Simulation summary

Sn3SiO8 (P2/m) by rigid-ion Morse (force field) -> unit cell volume (12 atoms) 132.3 Å³
wurtzite GaAs by PBE -> conventional cell volume (Z = 2) 96.94 Å³